Calculated properties

## Ba2NiAsN (P4/mmm)
r2SCAN results
energy above hull: 73 meV/atom
cohesive energy: 4.09 eV/atom
states at Fermi level: 0.32 per eV per atom
unenhanced Sommerfeld coefficient: 3.80 mJ/(mol K²)
density: 5.82 g/cm³

## Mn2Pd8Al (C2/m)
r2SCAN results
energy above hull: 27 meV/atom
cohesive energy: 4.36 eV/atom
states at Fermi level: 0.30 per eV per atom
unenhanced Sommerfeld coefficient: 7.8 mJ/(mol K²)
density: 10.11 g/cm³

## Hf3Co2Pd2As4 (Pm)
r2SCAN results
energy above hull: 35 meV/atom
cohesive energy: 5.13 eV/atom
states at Fermi level: 0.43 per eV per atom
unenhanced Sommerfeld coefficient: 11.2 mJ/(mol K²)
density: 10.51 g/cm³
formation energy with spin-orbit coupling: -0.744 eV/atom

## Y2HfTaN4 (P2/m)
r2SCAN results
energy above hull: 66 meV/atom
cohesive energy: 6.97 eV/atom
states at Fermi level: 0.27 per eV per atom
unenhanced Sommerfeld coefficient: 5.12 mJ/(mol K²)
density: 9.85 g/cm³
formation energy with spin-orbit coupling: -1.754 eV/atom

## Mg8Ir2Zn (C2/m)
r2SCAN results
energy above hull: 55 meV/atom
cohesive energy: 2.92 eV/atom
states at Fermi level: 0.25 per eV per atom
unenhanced Sommerfeld coefficient: 6.5 mJ/(mol K²)
density: 5.36 g/cm³
formation energy with spin-orbit coupling: -0.232 eV/atom

## Ag5Zn2Sn (Immm)
r2SCAN results
energy above hull: 72 meV/atom
cohesive energy: 2.52 eV/atom
states at Fermi level: 0.28 per eV per atom
unenhanced Sommerfeld coefficient: 5.28 mJ/(mol K²)
density: 9.25 g/cm³
formation energy with spin-orbit coupling: 0.045 eV/atom

## HfCu4Zn8 (I4/mmm)
r2SCAN results
energy above hull: 7 meV/atom
cohesive energy: 2.75 eV/atom
states at Fermi level: 0.33 per eV per atom
unenhanced Sommerfeld coefficient: 10.0 mJ/(mol K²)
density: 8.96 g/cm³
formation energy with spin-orbit coupling: -0.157 eV/atom

## Sc2Bi (P4/nmm)
r2SCAN results
energy above hull: 0.0 meV/atom
cohesive energy: 4.11 eV/atom
states at Fermi level: 0.64 per eV per atom
unenhanced Sommerfeld coefficient: 4.50 mJ/(mol K²)
density: 6.74 g/cm³
formation energy with spin-orbit coupling: -0.628 eV/atom

## Sc4MgAg (P4/mmm)
r2SCAN results
energy above hull: 20 meV/atom
cohesive energy: 3.54 eV/atom
states at Fermi level: 0.67 per eV per atom
unenhanced Sommerfeld coefficient: 9.48 mJ/(mol K²)
density: 3.78 g/cm³

## ordered ScMg0.5Zn1.5 (P4/mmm)
r2SCAN results
energy above hull: 50 meV/atom
cohesive energy: 2.67 eV/atom
states at Fermi level: 0.53 per eV per atom
unenhanced Sommerfeld coefficient: 3.72 mJ/(mol K²)
density: 4.75 g/cm³

## La2Ni5Si4 (Fmmm)
r2SCAN results
energy above hull: 85 meV/atom
cohesive energy: 5.18 eV/atom
states at Fermi level: 0.70 per eV per atom
unenhanced Sommerfeld coefficient: 18.3 mJ/(mol K²)
density: 6.50 g/cm³

## PdPt4Zn2 (R-3m)
r2SCAN results
energy above hull: 62 meV/atom
cohesive energy: 4.60 eV/atom
states at Fermi level: 0.58 per eV per atom
unenhanced Sommerfeld coefficient: 9.52 mJ/(mol K²)
density: 16.41 g/cm³
formation energy with spin-orbit coupling: -0.326 eV/atom

## GaHf4Se8 (R-3m)
r²SCAN+rVV10 results
energy above hull: 66 meV/atom
cohesive energy: 5.31 eV/atom
states at Fermi level: 0.31 per eV per atom
unenhanced Sommerfeld coefficient: 9.5 mJ/(mol K²)
density: 7.03 g/cm³
formation energy with spin-orbit coupling: -1.358 eV/atom

## Tb2MgPd2 (P4/mbm)
r2SCAN results
energy above hull: 0.0 meV/atom
states at Fermi level: 0.70 per eV per atom
unenhanced Sommerfeld coefficient: 8.30 mJ/(mol K²)
density: 8.30 g/cm³

## Y2Pd2Ag (P4/mbm)
r2SCAN results
energy above hull: 3 meV/atom
cohesive energy: 4.61 eV/atom
states at Fermi level: 0.53 per eV per atom
unenhanced Sommerfeld coefficient: 6.20 mJ/(mol K²)
density: 7.72 g/cm³

## Lu8Te (P-62m)
r2SCAN results
energy above hull: 0.0 meV/atom
cohesive energy: 4.41 eV/atom
states at Fermi level: 0.84 per eV per atom
unenhanced Sommerfeld coefficient: 17.82 mJ/(mol K²)
density: 9.92 g/cm³
formation energy with spin-orbit coupling: -0.304 eV/atom

## SrPdZn2Si (Imm2)
r2SCAN results
energy above hull: 60 meV/atom
cohesive energy: 3.19 eV/atom
states at Fermi level: 0.42 per eV per atom
unenhanced Sommerfeld coefficient: 4.90 mJ/(mol K²)
density: 6.08 g/cm³

## Ba2Pd3AgIn4 (P-4m2)
r2SCAN results
energy above hull: 28 meV/atom
cohesive energy: 3.48 eV/atom
states at Fermi level: 0.54 per eV per atom
unenhanced Sommerfeld coefficient: 12.7 mJ/(mol K²)
density: 7.64 g/cm³

## Sc3Hf3FeTe2 (Amm2)
r2SCAN results
energy above hull: 69 meV/atom
cohesive energy: 5.07 eV/atom
states at Fermi level: 0.71 per eV per atom
unenhanced Sommerfeld coefficient: 15.12 mJ/(mol K²)
density: 8.52 g/cm³
formation energy with spin-orbit coupling: -0.577 eV/atom

## La3Ru4P4 (Immm)
r2SCAN results
energy above hull: 91 meV/atom
cohesive energy: 5.69 eV/atom
states at Fermi level: 0.67 per eV per atom
unenhanced Sommerfeld coefficient: 17.3 mJ/(mol K²)
density: 7.67 g/cm³

## Pt4Ag7 (Cm)
r2SCAN results
energy above hull: 36 meV/atom
cohesive energy: 3.92 eV/atom
states at Fermi level: 0.38 per eV per atom
unenhanced Sommerfeld coefficient: 10.0 mJ/(mol K²)
density: 14.14 g/cm³
formation energy with spin-orbit coupling: -0.012 eV/atom

## CaPd7Te2 (I4/mmm)
r2SCAN results
energy above hull: 116 meV/atom
cohesive energy: 3.93 eV/atom
states at Fermi level: 0.50 per eV per atom
unenhanced Sommerfeld coefficient: 11.7 mJ/(mol K²)
density: 9.19 g/cm³
formation energy with spin-orbit coupling: -0.382 eV/atom

## Y3Rh2PtSn3 (P-62m)
r2SCAN results
energy above hull: 43 meV/atom
cohesive energy: 5.30 eV/atom
states at Fermi level: 0.50 per eV per atom
unenhanced Sommerfeld coefficient: 10.62 mJ/(mol K²)
density: 8.90 g/cm³
formation energy with spin-orbit coupling: -0.998 eV/atom

## Y2ScZrN4 (P2/m)
r2SCAN results
energy above hull: 22 meV/atom
cohesive energy: 6.66 eV/atom
states at Fermi level: 0.15 per eV per atom
unenhanced Sommerfeld coefficient: 2.80 mJ/(mol K²)
density: 5.89 g/cm³

## VAuGa (C2/m)
r2SCAN results
energy above hull: 0.0 meV/atom
cohesive energy: 3.90 eV/atom
states at Fermi level: 0.32 per eV per atom
unenhanced Sommerfeld coefficient: 2.25 mJ/(mol K²)
density: 11.21 g/cm³
formation energy with spin-orbit coupling: -0.273 eV/atom

## ZrAg3In (Cmcm)
r2SCAN results
energy above hull: 70 meV/atom
cohesive energy: 3.44 eV/atom
states at Fermi level: 0.32 per eV per atom
unenhanced Sommerfeld coefficient: 3.80 mJ/(mol K²)
density: 9.26 g/cm³

## Cu3MgNi4O12 (Im-3)
r²SCAN+U results
energy above hull: 128 meV/atom
states at Fermi level: 0.18 per eV per atom
unenhanced Sommerfeld coefficient: 8.4 mJ/(mol K²)
density: 5.91 g/cm³

## Sc4BiPTe2 (P2/m)
r2SCAN results
energy above hull: 71 meV/atom
cohesive energy: 4.58 eV/atom
states at Fermi level: 0.52 per eV per atom
unenhanced Sommerfeld coefficient: 9.84 mJ/(mol K²)
density: 5.79 g/cm³
formation energy with spin-orbit coupling: -1.283 eV/atom

## Sc6GeAs3P2 (C2/m)
r2SCAN results
energy above hull: 52 meV/atom
cohesive energy: 5.08 eV/atom
states at Fermi level: 0.21 per eV per atom
unenhanced Sommerfeld coefficient: 5.9 mJ/(mol K²)
density: 4.35 g/cm³

## MgCo3P2 (C2/m)
r2SCAN results
energy above hull: 64 meV/atom
cohesive energy: 4.27 eV/atom
states at Fermi level: 0.43 per eV per atom
unenhanced Sommerfeld coefficient: 6.06 mJ/(mol K²)
density: 6.08 g/cm³

## Nb3VIr4 (P2/m)
r2SCAN results
energy above hull: 40 meV/atom
cohesive energy: 7.12 eV/atom
states at Fermi level: 0.71 per eV per atom
unenhanced Sommerfeld coefficient: 13.36 mJ/(mol K²)
density: 14.82 g/cm³
formation energy with spin-orbit coupling: -0.557 eV/atom

## La2Ru2Ga2C (C2/m)
r2SCAN results
energy above hull: 0.0 meV/atom
cohesive energy: 5.42 eV/atom
states at Fermi level: 0.44 per eV per atom
unenhanced Sommerfeld coefficient: 7.21 mJ/(mol K²)
density: 7.49 g/cm³